{"compound": "C4H10Sb", "space_group": "P-1", "method": "r2SCAN+rVV10 shifted to the HSE06 gap", "calculated absorption edge offset above E_g [eV]": 0.00, "direct absorption onset at α = 10 μm⁻¹ [eV]": 1.90, "ideal solar cell efficiency for a 0.5 μm thick absorber with direct absorption only [%]": 25.4}